First-principles data

With r2SCAN meta-GGA, we obtain for Y$_2$MnCoSi$_2$ (space group No. 115) a worst-axis resistivity scaling figure of merit ρ$_0$ × λ of 29.7 ×10⁻¹⁶ Ω m² and a charge-current spin polarization P$_j$ of 7 %.